Computed values

Calculations on MnNaNiO4 (space group P-1, triclinic) with r²SCAN+rVV10 yield an E_f of -1.77 eV/atom.
With GW (G0W0@PBE), we obtain for layered alpha-AlLiO2 a theoretical smallest valence-to-conduction band gap at the same k-point of 9.363 eV.
Calculations on a sheet of ZrSSe with PBEsol yield a theoretical smallest valence-to-conduction band gap at the same k-point of 1.187 eV.
With rev-vdW-DF2, we obtain for S2O3Cl4 (space group P3) a theoretical bandgap of 1.97 eV.
Calculations on KCdF3 (space group P4/mbm) with HSE06 yield a theoretical bandgap of 5.32 eV.
With r²SCAN, we obtain for AgSi3Th2 (space group Imm2, orthorhombic) a net magnetization of 0.00 μB/atom.
With a learned potential, Reuss's bound at 300 K, on a structure that the potential relaxed and DFT didn't, we obtain for CeMgRh2 (space group Fm-3m, cubic) a bulk modulus in the Reuss approximation at 300 K computed with a machine-learned force field of 111.6 GPa.
With r²SCAN with independent particles and HSE06's gap, we obtain for Ca2HN (space group R-3m, rhombohedral) (gap: HSE06, wavelength: 589, thickness: 500) an ε∞ (IPA) of 4.64.